compound	space group	functional	surface energy γ [J/m²]
(1 0 0)-oriented As1 In2 P1 surface	No. 115	r²SCAN+rVV10	0.8